First-principles data

a dielectric-dependent hybrid+SOC gives a BaSnxGe1−xO3 (x = 0.5)/LaScO3 heterostructure (substrate: BaSn0.5Ge0.5O3(001)) a valence band offset Ev(BaSn0.5Ge0.5O3) − Ev(LaScO3) of -0.305 eV, a theoretical band gap of BaSn0.5Ge0.5O3 of 2.04 eV and a theoretical band gap of LaScO3 of 6.18 eV.